{"compound": "SnAcKBr6", "space_group": "P42nm", "method": "r2SCAN+rVV10", "Sn–Br nearest-neighbor distance [Å]": 2.95, "Ac–Br nearest-neighbor distance [Å]": 3.03, "K–Br nearest-neighbor distance [Å]": 3.16}
{"compound": "Al6Sr2O11", "space_group": "Pnnm", "system": "vacant O site, site 8h at 0.15 0.95 0.16", "method": "r2SCAN with HSE06 band edges", "remark": "further charges may be stable", "number of unpaired electrons in the +2 charge state": 0.00, "number of unpaired electrons in the +1 charge state": 1, "number of unpaired electrons in the 0 charge state": 0.00}
{"compound": "Dy2TbNa3O6", "space_group": "C2/m", "method": "DFT-r2SCAN", "Dy–O nearest-neighbor distance [Å]": 2.29, "Tb–O nearest-neighbor distance [Å]": 2.30, "Na–O nearest-neighbor distance [Å]": 2.51}
{"compound": "RuBrCl3", "space_group": "C2/m", "method": "DFT-HSE06", "calculated direct gap E_g^dir [eV]": 1.98}
{"compound": "ZnAg2CaF8", "space_group": "P-1", "system": "at 300 K", "method": "DFT-r2SCAN", "phonon thermal conductivity in the a direction inside one 100 nm grain [W/(m·K)]": 1.6, "κ_L along b in a single 100 nm grain [W/(m·K)]": 1.5, "intragrain lattice thermal conductivity along c for a grain size of 100 nm [W/(m·K)]": 1.6}
{"compound": "cubic BaZrO3(110) on top of cubic GaAs(110)", "method": "r2SCAN+rVV10", "work of separation W_sep [J/m^2]": 1.23, "shortest film–substrate distance [Å]": 1.91, "potential step due to the interface dipole [eV]": -0.966}
{"compound": "HgAg4Ge2S7", "space_group": "Cc", "method": "r2SCAN + spin-orbit coupling", "remark": "The undoped crystal's own electrons and holes change the coefficient by 10 μV/K or more up to 10¹⁹ per cm³ at 900 K, and the second set's often at heavier doping and lower temperature too. Those values, of which some even have their sign reversed, hang on the gap, and on giving electrons and holes the same relaxation time. r2SCAN usually makes a gap too narrow. HSE06 gives these bands a gap of 1.62 eV", "intrinsic carrier concentration at 600 K [cm⁻³]": 6.2e+15, "intrinsic carrier concentration at 900 K [cm⁻³]": 2.5e+17}
{"compound": "Al4TaZr", "space_group": "F-43m", "method": "DFT-PBEsol", "volume per atom [Å³/atom]": 16.3}
{"compound": "Sn3PdSr", "space_group": "I4mm", "method": "DFT-r2SCAN", "orbital-resolved DOS at E_F for Sr 4d (eV⁻¹ per Sr atom)": 0.21, "orbital-resolved DOS at E_F for Pd 4d (eV⁻¹ per Pd atom)": 0.19, "orbital-resolved DOS at E_F for Sn 5s (eV⁻¹ per Sn atom)": 0.060, "orbital-resolved DOS at E_F for Sn 5p (eV⁻¹ per Sn atom)": 0.37}
{"compound": "SrMg2P2O8", "space_group": "P-3", "method": "PET-MAD-S 1.6 (machine-learned potential)", "elastic stiffness coefficient c44 [GPa]": 26.22, "ν (Hill average)": 0.341, "longitudinal acoustic velocity (polycrystalline average) [km s⁻¹]": 6.395, "polycrystalline transverse sound velocity [km s⁻¹]": 3.140, "Debye temperature (elastic) [K]": 432.8}
{"compound": "WTeO6", "space_group": "R-3", "method": "DFT-r2SCAN", "conduction-band Fröhlich electron–phonon coupling constant": 1.69, "binding energy of the electron polaron [meV]": 137, "e⁻ polaron eff. mass [m_e]": 0.86, "hole Fröhlich parameter α_h": 4.17, "stabilisation energy of the hole polaron [meV]": 351, "hole effective mass including the polaron correction [m_e]": 11}
{"compound": "scheelite-type ZrSiO4", "system": "Si on the Zr site, in the growth that favours it most", "method": "r2SCAN with HSE06 band edges", "remark": "further charges may be stable", "charge-state +2 formation energy (E_F at the VB maximum) [eV]": 1.62, "charge-state 0 formation energy (E_F at the VB maximum) [eV]": 4.71, "charge-state -1 formation energy (E_F at the VB maximum) [eV]": 9.21, "charge-state -2 formation energy (E_F at the VB maximum) [eV]": 14.16}
{"compound": "AlIrRuHf", "space_group": "F-43m", "method": "DFT-r2SCAN", "density of states effective mass for electrons [m_e]": 2.2, "CB effective density of states at 300 K [cm⁻³]": 8.3e+19, "energy separation to the next conduction band [eV]": 0.00, "hole effective mass m_p* [m_e]": 0.15, "hole density-of-states effective mass [m_e]": 0.46, "N_V (300 K) [cm⁻³]": 7.8e+18}
{"compound": "Mn5Ba6O15", "space_group": "R32", "method": "r2SCAN+U", "K_0 [GPa]": 104}
{"compound": "a-C85Si9N6 (3.176 g/cc)", "method": "r2SCAN+rVV10", "remark": "a learned potential made the glass; the glass is under strong stress", "Cahill minimum lattice thermal conductivity at 300 K [W/(m·K)]": 1.9, "κ_min (Cahill-Pohl, high-T limit) [W/(m·K)]": 4.7, "P-wave velocity V_P [km s⁻¹]": 14.2, "transverse sound speed c_T [km s⁻¹]": 8.60}
{"compound": "monoclinic Nb6C5(110)/cubic SrF2(111) interface", "method": "r2SCAN+rVV10 with HSE06 band edges", "remark": "this method failed a lab check: a barrier's change between two metals on one substrate", "n-type Schottky barrier [eV]": 2.13, "p-type Schottky barrier [eV]": 6.94}